Computed values

Formula  Symmetry  Functional  Remark  Result
K2AgCrF6  Fm-3m  r2SCAN+U  -  cell volume V 618.8 Å³; number of formula units Z 4; volume per atom 15.47 Å³
Co4HfZrSi2Ge2  Amm2  PBEsol  -  cell volume V 273.0 Å³; number of atoms in the cell 20; volume per atom 13.65 Å³
Rh3NiPt3  Cmcm  r2SCAN  doubtful  volume of the conventional unit cell 394.3 Å³; number of atoms in the cell 28
Ca2GaRhO5  Cmc2_1  r2SCAN  -  cell volume V (36 atoms) 422.3 Å³; volume per atom 11.73 Å³